Simulation summary

Task: estimate the DFT-r2SCAN result for ZnGa₂AlAs₄ (I-42m).
Answer: As 4s PDOS per atom integrated over occupied states 1.5, mean energy of the filled arsenic 4s states measured from the Fermi level -10.44 eV, As 4p PDOS per atom integrated over occupied states 3.8 and mean energy of the filled arsenic 4p states measured from the Fermi level -2.33 eV

Q: What does DFT-r2SCAN give for Ce₂Np₂S₇ (Imm2)?
A: The S 3p PDOS per atom integrated over occupied states is 4.5 and the mean energy of the filled sulfur 3p states measured from the Fermi level is -2.82 eV.

Task: estimate the DFT-r2SCAN result for Ca₂SnSbN (P4/mmm).
Answer: Sb 5p PDOS per atom integrated over occupied states 4.3, mean energy of the filled antimony 5p states measured from the Fermi level -2.72 eV, N 2p PDOS per atom integrated over occupied states 4.5 and mean energy of the filled nitrogen 2p states measured from the Fermi level -3.12 eV

Task: estimate the DFT-r2SCAN result for Ba₂PtGe (Amm2).
Answer: Ba 5p PDOS per atom integrated over occupied states 6.0, mean energy of the filled barium 5p states measured from the Fermi level -14.13 eV, Pt 5d PDOS per atom integrated over occupied states 9.3, mean energy of the filled platinum 5d states measured from the Fermi level -3.00 eV, Ge 4s PDOS per atom integrated over occupied states 1.7 and mean energy of the filled germanium 4s states measured from the Fermi level -8.24 eV

Task: estimate the DFT-r2SCAN result for ZnSiAsP (I2₁2₁2₁).
Answer: Zn 3d PDOS per atom integrated over occupied states 10, occupied Zn 3d band centre relative to the VBM -6.88 eV, Si 3p PDOS per atom integrated over occupied states 2.4, As 4s PDOS per atom integrated over occupied states 1.6, occupied As 4s band centre relative to the VBM -10.93 eV and As 4p PDOS per atom integrated over occupied states 4.0

Task: estimate the DFT-r2SCAN result for Mg₂PdAu₄Zn (P4/mmm).
Answer: Pd 4d PDOS per atom integrated over occupied states 9.6, mean energy of the filled palladium 4d states measured from the Fermi level -2.54 eV, Au 5d PDOS per atom integrated over occupied states 9.8, mean energy of the filled gold 5d states measured from the Fermi level -4.94 eV, Zn 3d PDOS per atom integrated over occupied states 10 and mean energy of the filled zinc 3d states measured from the Fermi level -7.85 eV

Task: estimate the DFT-r2SCAN result for CuO (P4₂/mmc).
Answer: Cu 3d PDOS per atom integrated over occupied states 9.2, occupied Cu 3d band centre relative to the VBM -3.06 eV, O 2p PDOS per atom integrated over occupied states 5.1 and occupied O 2p band centre relative to the VBM -4.61 eV

Q: What does DFT-r2SCAN give for Y₃Mg₃PdSi₂ (P-62m)?
A: The Y 4d PDOS per atom integrated over occupied states is 2.2, the mean energy of the filled yttrium 4d states measured from the Fermi level is -1.96 eV, the Pd 4d PDOS per atom integrated over occupied states is 9.5, the mean energy of the filled palladium 4d states measured from the Fermi level is -3.21 eV, the Si 3p PDOS per atom integrated over occupied states is 3.6 and the mean energy of the filled silicon 3p states measured from the Fermi level is -2.23 eV.

Task: estimate the DFT-r2SCAN result for PuWB4 (Pbam).
Answer: B 2p PDOS per atom integrated over occupied states 2.4 and mean energy of the filled boron 2p states measured from the Fermi level -4.48 eV

Task: estimate the r2SCAN+rVV10 result for Eu₂SnS₄ (Pbam).
Answer: Eu 5d PDOS per atom integrated over occupied states 1.5, Eu 4f PDOS per atom integrated over occupied states 6.8, mean energy of the filled europium 4f states measured from the Fermi level -0.24 eV, Sn 5s PDOS per atom integrated over occupied states 1.3, mean energy of the filled tin 5s states measured from the Fermi level -7.71 eV and Sn 5p PDOS per atom integrated over occupied states 1.8

Q: What does DFT-r2SCAN give for Pd₃Sb₂Se₂ (C2/m)?
A: The Se 4p PDOS per atom integrated over occupied states is 4.4 and the mean energy of the filled selenium 4p states measured from the Fermi level is -3.41 eV.

Task: estimate the r2SCAN+rVV10 result for Cs₂Au₂VTe₄ (C222).
Answer: Te 5s PDOS per atom integrated over occupied states 1.8, mean energy of the filled tellurium 5s states measured from the Fermi level -11.56 eV, Te 5p PDOS per atom integrated over occupied states 4.7 and mean energy of the filled tellurium 5p states measured from the Fermi level -2.86 eV

Q: What does r2SCAN+rVV10 give for C16H14CuI2N2O5 (P-1)?
A: The N 2p PDOS per atom integrated over occupied states is 3.6, the occupied N 2p band centre relative to the VBM is -5.23 eV, the H 1s PDOS per atom integrated over occupied states is 0.6, the occupied H 1s band centre relative to the VBM is -6.13 eV, the Cu 3d PDOS per atom integrated over occupied states is 9.3 and the occupied Cu 3d band centre relative to the VBM is -1.89 eV.

Q: What does DFT-r2SCAN give for Hf₂PdSi₂ (Immm)?
A: The Hf 5d PDOS per atom integrated over occupied states is 3.2, the mean energy of the filled hafnium 5d states measured from the Fermi level is -2.29 eV, the Pd 4d PDOS per atom integrated over occupied states is 9.2, the mean energy of the filled palladium 4d states measured from the Fermi level is -4.25 eV, the Si 3p PDOS per atom integrated over occupied states is 2.9 and the mean energy of the filled silicon 3p states measured from the Fermi level is -3.84 eV.

Q: What does r2SCAN+rVV10 give for Ba2BiAt (R-3m)?
A: The At 6p PDOS per atom integrated over occupied states is 5.7 and the occupied At 6p band centre relative to the VBM is -3.49 eV.

Task: estimate the DFT-r2SCAN result for Ba2Au3Sn6 (P-62m).
Answer: Sn 5p PDOS per atom integrated over occupied states 2.8 and mean energy of the filled tin 5p states measured from the Fermi level -3.15 eV

Task: estimate the r2SCAN+rVV10 result for ordered Cs₁.₅Rb₀.₅AuAs (Pm).
Answer: As 4s PDOS per atom integrated over occupied states 1.8, occupied As 4s band centre relative to the VBM -10.08 eV, As 4p PDOS per atom integrated over occupied states 4.4 and occupied As 4p band centre relative to the VBM -1.69 eV

Q: What does DFT-r2SCAN give for La₆RhAu₃ (P2₁/c)?
A: The La 5d PDOS per atom integrated over occupied states is 2.1, the mean energy of the filled lanthanum 5d states measured from the Fermi level is -1.81 eV, the La 4f PDOS per atom integrated over occupied states is 0.2, the mean energy of the filled lanthanum 4f states measured from the Fermi level is -2.09 eV, the Rh 4d PDOS per atom integrated over occupied states is 8.3 and the mean energy of the filled rhodium 4d states measured from the Fermi level is -3.08 eV.

Task: estimate the r2SCAN+U result for CeAsO3 (P21/m).
Answer: Ce 5d PDOS per atom integrated over occupied states 1.1, occupied Ce 5d band centre relative to the VBM -4.62 eV, Ce 4f PDOS per atom integrated over occupied states 1.2, occupied Ce 4f band centre relative to the VBM -0.25 eV, As 4s PDOS per atom integrated over occupied states 1.2 and occupied As 4s band centre relative to the VBM -8.55 eV

Q: What does DFT-r2SCAN give for YCu₃Si₂ (C2/m)?
A: The Y 4d PDOS per atom integrated over occupied states is 2.3, the mean energy of the filled yttrium 4d states measured from the Fermi level is -2.55 eV, the Cu 3d PDOS per atom integrated over occupied states is 9.7, the mean energy of the filled copper 3d states measured from the Fermi level is -3.56 eV, the Si 3p PDOS per atom integrated over occupied states is 3.4 and the mean energy of the filled silicon 3p states measured from the Fermi level is -3.45 eV.

Q: What does DFT-r2SCAN give for La₇Pt₅In₆Ge₃ (P-6)?
A: The La 5d PDOS per atom integrated over occupied states is 2.1, the mean energy of the filled lanthanum 5d states measured from the Fermi level is -2.42 eV, the La 4f PDOS per atom integrated over occupied states is 0.2, the mean energy of the filled lanthanum 4f states measured from the Fermi level is -1.77 eV, the Pt 5d PDOS per atom integrated over occupied states is 8.9 and the mean energy of the filled platinum 5d states measured from the Fermi level is -3.47 eV.

Task: estimate the DFT-r2SCAN result for Pt₃CuZn₆ (P2₁/m).
Answer: Pt 5d PDOS per atom integrated over occupied states 9.4, mean energy of the filled platinum 5d states measured from the Fermi level -3.56 eV, Cu 3d PDOS per atom integrated over occupied states 9.8, mean energy of the filled copper 3d states measured from the Fermi level -3.22 eV, Zn 3d PDOS per atom integrated over occupied states 10 and mean energy of the filled zinc 3d states measured from the Fermi level -7.70 eV

Q: What does r2SCAN+rVV10 give for RbKThCl₆ (P-31c)?
A: The Rb 4p PDOS per atom integrated over occupied states is 6.0, the occupied Rb 4p band centre relative to the VBM is -8.07 eV, the K 3p PDOS per atom integrated over occupied states is 6.0, the occupied K 3p band centre relative to the VBM is -10.80 eV, the Th 6d PDOS per atom integrated over occupied states is 2.0 and the Th 5f PDOS per atom integrated over occupied states is 0.6.

Q: What does DFT-r2SCAN give for Sc2UO6 (P42/mnm)?
A: The Sc 3d PDOS per atom integrated over occupied states is 1.1, the occupied Sc 3d band centre relative to the VBM is -2.57 eV, the U 6d PDOS per atom integrated over occupied states is 1.6, the occupied U 6d band centre relative to the VBM is -3.34 eV, the U 5f PDOS per atom integrated over occupied states is 2.4 and the occupied U 5f band centre relative to the VBM is -1.90 eV.